Computed values

crystal & space group & case & method & remark & formation energy E$_f$ [eV] \\
\hline
PtSnS$_2$Te$_2$ & Pm, monoclinic & neutral interstitial tellurium, 24-site supercell, all Δμ = 0 relative to the elemental phases & mBEEF & doubtful: it includes the strain energy of another functional's geometry & 2.34 \\
SnZn$_2$Si$_2$O$_8$ & C2/m, monoclinic & neutral hydrogen at an interstitial site, 26-site supercell, all Δμ = 0 relative to the elemental phases & PBEsol & - & 0.58 \\
Al$_2$CuPt$_2$ & P4/mbm, tetragonal & neutral aluminum-site vacancy, 30-site supercell, all Δμ = 0 relative to the elemental phases & vdW-DF-cx & doubtful: it includes the strain energy of another functional's geometry & 2.50 \\
Al$_2$B$_{24}$C & Pnn2, orthorhombic & neutral aluminum-site vacancy, Wyckoff position 2b (0, 0.5, 0.31), in the Al-rich limit & r2SCAN & Another defect let the crystal relax to a form that is 3 meV per atom lower, so the crystal may be unstable, though in a metal so small a gain may come from the sampling of k-points & -4.87 \\
Zr$_2$Hf$_3$CN$_4$ & C2/m, monoclinic & neutral hafnium-site vacancy (site 1 of 2), 30-site supercell, all Δμ = 0 relative to the elemental phases & MACE-MPA-0 (machine-learned potential) & - & 2.77 \\
Ge$_4$Se$_3$S & Pmn2$_1$, orthorhombic & neutral sulfur-site vacancy, sulfur-rich environment & r2SCAN & Another defect let the crystal relax to a form that is 28 meV per atom lower, so the crystal is unstable at 0 K, and these numbers are for the undistorted form & 2.35 \\
HfMgO$_3$ & R-3, rhombohedral & neutral xenon at an interstitial site, 70-site supercell, all Δμ = 0 relative to the elemental phases & HSE06 & doubtful: it includes the strain energy of another functional's geometry & 10.75 \\
Pt2In3 & P-3m1 & neutral Pt vacancy, Pt-rich & r2SCAN & - & 0.20 \\
CsCl-type CoSi & Pm-3m, cubic & neutral silicon-site vacancy, silicon-rich environment & r2SCAN & - & -1.12 \\
Al$_2$YGe$_2$ & P-3m1, trigonal & neutral aluminum-site vacancy, aluminum-rich environment & r2SCAN & - & -0.12 \\
Cu7Zn2 & P-62m & neutral Zn-on-Cu antisite (13-fold site), 27-atom cell, Zn-rich & optPBE-vdW & doubtful: it includes the strain energy of another functional's geometry & 0.06 \\
Pb$_7$SSe$_5$Te & Cm, monoclinic & neutral selenium-site vacancy (site 2 of 5), 42-site supercell, all Δμ = 0 relative to the elemental phases & LDA & doubtful: it includes the strain energy of another functional's geometry & 2.45 \\